Interstitial Mo in WMoS4 [P-3m1] was studied in r2SCAN+rVV10 with HSE06 band edges, where its unpaired electrons (charge +2) equals 2, its unpaired electrons (charge +1) equals 1 and its unpaired electrons (charge 0) equals 0.00.
CsNdTe2 [R-3m] was studied in r2SCAN+rVV10 (remark: without LO-TO splitting), where its top optical phonon equals 146 cm-1.
Within r2SCAN+rVV10, monoclinic Al1 Bi2 Br1 Cl4 Te2 [C2/c] is found to have an energy above hull of 2 meV/atom, a cohesive energy of 3.18 eV/atom, a density of 5.13 g/cm³ and a formation energy with spin-orbit coupling of -1.077 eV/atom.
A bromine substitutional on sulfur in tetragonal SrS2 (strontium sulfide) [I4/mcm] was studied in r2SCAN with HSE06 band edges, where its unpaired electrons (charge +1) equals 0.00, its unpaired electrons (charge 0) equals 1 and its unpaired electrons (charge -1) equals 0.00.
Within r²SCAN, Ca3Ga5 [Cmcm] is found to have a mean interband ε2 from 800 to 2500 nm of 24.
monoclinic intermetallic Sr3In4Al2 [C2/m] was studied in r²SCAN, where its mean Bader charge (Sr) equals 1.34 e, its mean Bader charge (In) equals -1.05 e and its mean Bader charge (Al) equals 0.10 e.
Within r2SCAN+U, trigonal NaTlUBr6 (sodium thallium uranium bromide) [P-31c] is found to have a field gradient Vzz (Na) of 0.07 ×10²¹ V/m², a field gradient's asymmetry (Na) of 0.00, a quadrupole coupling size (Na) of 0.176 MHz, a highest NQR line (Na) of 0.088 MHz, a field gradient Vzz (Tl) of -0.34 ×10²¹ V/m² and a field gradient's asymmetry (Tl) of 0.00.
orthorhombic FeUO4 (iron uranium oxide) [Pbcn] was studied in r²SCAN, where its density equals 7.94 g/cm³, its energy above competing phases equals 17 meV/atom and its cohesive energy equals 6.32 eV/atom.